First-principles data

Crystal & Symmetry & Theory & m$_h$* (Fröhlich model) [m0] & Electron Fröhlich mass [m0] \\
\hline
α-Al2O3 & R-3c & r2SCAN meta-GGA & 5.2 & 0.40 \\